Q: What does r²SCAN give for Cd2ScNbO6 (space group P21/c, no. 14)?
A: The effective mass of holes at 12° to the a-axis is 3.9 m_e, the effective mass of holes in the b direction is 5.1 m_e and the effective mass of holes at 12° to the ab-plane normal is 7.8 m_e.

Q: What does HSE06 give for TlIrOCl4 (space group C2/m)?
A: The calculated Eg^SOC is 0.00 eV.

Q: What does r²SCAN give for Ba3Cu2 (space group P4/mbm)?
A: The visible light transmittance of a 10 nm film is 39 %, the spectral width of the hyperbolic regime is 0.00 eV and the average interband dielectric loss factor ε″ over the 800–2500 nm band is 34.

Q: What does r²SCAN give for Sc2HfRu3 (space group P-3m1, no. 164)?
A: The σ_abs/V for a small spherical nanoparticle in water at λ = 400–700 nm is 12 μm²/μm³ and the σ_abs/V for a small spherical nanoparticle in water at λ = 700–1350 nm is 10 μm²/μm³.

Q: What does the study of a defect (r2SCAN+rVV10, against HSE06's band edges) give for Na on Ba's site in Ba3SiO (space group Pnma)?
A: The defect formation energy at mid-gap under the most favorable growth conditions is 0.69 eV and the ΔHf of the defect at EF = E_VBM + Eg/2 on its energetically preferred site, in its most favorable growth limit is 0.69 eV.

Q: What does r²SCAN give for Ni2Pt6Sn (space group C2/m, no. 12)?
A: The electric field gradient (EFG) Vzz at nickel nuclei is 2.62 ×10²¹ V/m², the EFG asymmetry (Ni) is 0.60, the Ni quadrupolar coupling magnitude is 10.3 MHz, the highest pure quadrupole resonance frequency of nickel is 5.43 MHz, the electric field gradient (EFG) Vzz at tin nuclei is -8.57 ×10²¹ V/m² and the EFG asymmetry (Sn) is 0.11.

Q: What does PBEsol give for Rb2LaYTe4 (space group P2/m)?
A: The average volume per atom is 37.8 Å^3/atom.

Q: What does r2SCAN+rVV10 give for C14H15NO3 (space group P21)?
A: The stiffness coefficient c11 is 15.9 GPa, the stiffness coefficient c12 is 8.8 GPa, the stiffness coefficient c13 is 9.4 GPa, the stiffness coefficient c22 is 16.9 GPa, the stiffness coefficient c23 is 9.7 GPa and the stiffness coefficient c33 is 19.8 GPa.

Task: estimate the r²SCAN result for CsAsO3 (space group P21/c, no. 14).
Answer: average volume per atom 20.5 Å^3/atom

Task: estimate the r²SCAN result for La2NiZn5 (space group Cmcm, no. 63).
Answer: formation energy per atom -0.32 eV/atom

Task: estimate the r²SCAN result for BaGa2S2Se2 (space group Cccm, no. 66).
Answer: conduction-band effective mass 0.44 m_e

Task: estimate the r2SCAN+rVV10 result for SnBi3 (space group R-3m, no. 166).
Answer: Drude plasma energy ħΩ_p 4.51 eV, root mean square (RMS) electron velocity on the Fermi surface 8.64 ×10⁵ m/s, ρ·λ 22.5 ×10⁻¹⁶ Ω m², plasma frequency along the direction where it is lowest 4.22 eV, plasma frequency along the direction where it is highest 4.65 eV and product of resistivity and electron mean free path along the most favourable axis 21.5 ×10⁻¹⁶ Ω m²

Q: What does AM05 give for InAlB2N4 (space group Pmm2, no. 25)?
A: The average volume per atom is 9.0 Å^3/atom.

Q: What does r²SCAN give for Mg2In2O5 (space group R3m, no. 160) (uniaxially strained by -1.5% along [0001])?
A: The frequency of the lowest Γ-point optical mode (negative values denote imaginary frequencies) is 67.08 cm-1, the mean clamped-ion dielectric constant is 3.667, the orientationally averaged refractive index in the long-wavelength limit is 1.915 and the ne − no is -0.064.

Q: What does r2SCAN+rVV10 give for C14H14N4O4Zn (space group Cc)?
A: The average volume per atom is 10.1 Å^3/atom.

Task: estimate the HSEsol result for K2TaNbO6 (space group Imm2, no. 44) (remark: doubtful: it includes the strain energy of another functional's geometry).
Answer: KNbO3–KTaO3 mixing energy (Amm2 endmembers as reference) 3.079 meV per atom

Q: What does r2SCAN+rVV10 give for Ba6SbSe2I3 (space group C2/m, no. 12)?
A: The Ba 5d PDOS at EF (states/eV/Ba atom) is 0.67, the Sb 5s PDOS at EF (states/eV/Sb atom) is 0.001, the Sb 5p PDOS at EF (states/eV/Sb atom) is 0.055, the Se 4p PDOS at EF (states/eV/Se atom) is 0.027 and the I 5p PDOS at EF (states/eV/I atom) is 0.031.

Task: estimate the r²SCAN result for Ag2Nb4O11 (space group R-3c).
Answer: NN Nb–O separation 1.97 Å and NN Ag–O separation 2.54 Å

Q: What does r²SCAN give for Ta6Cr5Fe (space group Immm)?
A: The Drude plasma energy ħΩ_p is 5.06 eV, the root mean square (RMS) electron velocity on the Fermi surface is 4.78 ×10⁵ m/s, the ρ·λ is 10.2 ×10⁻¹⁶ Ω m², the plasma frequency along the direction where it is lowest is 4.80 eV, the plasma frequency along the direction where it is highest is 5.46 eV and the product of resistivity and electron mean free path along the most favourable axis is 8.76 ×10⁻¹⁶ Ω m².

Task: estimate the HSE06 result for a nitrogen-on-selenium substitution in HgCd2Se3 (space group Cc, no. 9) (4a site at (0.37, 0.25, 0.63)) (remark: further charges may be stable).
Answer: (-/2+) defect level above the top of the valence band 0.11 eV and (-/2+) defect level below the bottom of the conduction band 0.82 eV

Task: estimate the r2SCAN+rVV10 result for CsPuGeSe4 (space group P-1, no. 2).
Answer: μ_Pu 4.85 Bohr magnetons

Q: What does r²SCAN give for Ba2MgAu6Si (space group R-3m, no. 166)?
A: The Ba 5d PDOS at EF (states/eV/Ba atom) is 0.63, the Au 5d PDOS at EF (states/eV/Au atom) is 0.064 and the Si 3p PDOS at EF (states/eV/Si atom) is 0.40.

Task: estimate the r2SCAN+U result for Mg3Ti4(PO4)6 (space group P-1, no. 2).
Answer: stiffness coefficient c44 70.8 GPa, stiffness coefficient c55 53.4 GPa, stiffness coefficient c66 52.7 GPa, stiffness coefficient c14 -6.5 GPa, stiffness coefficient c15 -12.5 GPa and stiffness coefficient c16 5.5 GPa

Task: estimate the HSE06 result for MgCd2Se3 (space group Cmc21, no. 36).
Answer: average volume per atom 28.1 Å^3/atom